Computed values

With r²SCAN+SOC, we obtain for Ru(NH3)4(HSO3)2 (space group P21/c) an electronic band gap at the r2SCAN+SOC level of 3.05 eV.